{"compound": "CsNaS", "space_group": "P4/nmm", "method": "PET-MAD-S 1.6 (machine-learned potential)", "unit cell volume [Å³]": 179.4, "number of formula units Z": 2, "volume per atom [Å³]": 29.90}
{"compound": "Sn2Zn3O5", "space_group": "R3m", "method": "SevenNet-0 (machine-learned potential)", "unit cell volume (hexagonal axes, 30 atoms) [Å³]": 449.6, "volume per atom [Å³]": 14.99}
{"compound": "NiAl", "space_group": "Pmmn", "method": "HSE", "unit cell volume [Å³]": 49.13, "number of atoms in the cell": 4}
{"compound": "Mn3Pt7", "space_group": "C2/m", "method": "r²SCAN", "unit cell volume [Å³]": 299.0, "number of atoms in the cell": 20}
{"compound": "CdH2", "space_group": "Pbcn", "method": "vdW-DF3-opt2", "unit cell volume (Z = 4) [Å³]": 139.8}
{"compound": "Al10Si2P7", "space_group": "I-4m2", "method": "r²SCAN", "unit cell volume [Å³]": 774.8, "number of formula units Z": 2}
{"compound": "rock-salt CsH", "space_group": "Fm-3m", "method": "r²SCAN", "unit cell volume [Å³]": 260.8, "number of atoms in the cell": 8}
{"compound": "BeCN2", "space_group": "P2_1/c", "method": "r²SCAN", "unit cell volume (16 atoms) [Å³]": 120.5, "volume per atom [Å³]": 7.530}
{"compound": "BaSrSnTiO6", "space_group": "Pmmm", "method": "r²SCAN", "unit cell volume [Å³]": 130.9, "number of atoms in the cell": 10}
{"compound": "KNaTlPO4", "space_group": "I-4", "method": "MACE-MPA-0 (machine-learned potential)", "unit cell volume [Å³]": 267.2, "number of formula units Z": 2}
{"compound": "Rb4KH5", "space_group": "R-3m", "method": "PET-MAD-S 1.6 (machine-learned potential)", "unit cell volume (hexagonal axes, 30 atoms) [Å³]": 773.3}
{"compound": "NaSr5GeSe5", "space_group": "P2", "method": "r²SCAN", "unit cell volume [Å³]": 1452, "number of atoms in the cell": 48}
{"compound": "TaNbVO6", "space_group": "Cm", "method": "GGA-PBEsol", "unit cell volume (18 atoms) [Å³]": 217.7}
{"compound": "B2 NiSi", "space_group": "Pm-3m", "method": "vdW-DF2", "unit cell volume (2 atoms) [Å³]": 24.86}
{"compound": "In6P5As", "space_group": "P-4m2", "method": "GFN1-xTB (tight binding)", "unit cell volume (12 atoms) [Å³]": 322.1}
{"compound": "spinel Mg2GeO4", "method": "PET-OMat-S (machine-learned potential)", "unit cell volume [Å³]": 581.5, "number of atoms in the cell": 56}
{"compound": "Co4GeSn", "space_group": "P-6m2", "method": "MACE-MPA-0 (machine-learned potential)", "unit cell volume [Å³]": 76.26, "number of atoms in the cell": 6, "volume per atom [Å³]": 12.71}
{"compound": "MgCd2O3", "space_group": "P-3m1", "method": "HSE", "unit cell volume (Z = 1) [Å³]": 70.74}
{"compound": "L12 Cu3Al", "space_group": "Pm-3m", "method": "PET-OMAD-S (machine-learned potential)", "unit cell volume (Z = 1) [Å³]": 47.82}
{"compound": "CdHgSSe", "space_group": "P3m1", "method": "HSE", "unit cell volume (4 atoms) [Å³]": 110.0}
{"compound": "HgSn2", "space_group": "Fm-3m", "method": "GGA-PBEsol", "unit cell volume [Å³]": 336.9, "number of atoms in the cell": 12}
{"compound": "PtInGa", "space_group": "F-43m", "method": "LDA", "unit cell volume [Å³]": 230.5, "number of atoms in the cell": 12}
{"compound": "HfGe3O8", "space_group": "P2/m", "method": "r²SCAN+D3(BJ)", "unit cell volume [Å³]": 120.4, "number of formula units Z": 1}
{"compound": "WNiIr2", "space_group": "Pmmm", "method": "r²SCAN", "unit cell volume (4 atoms) [Å³]": 54.96}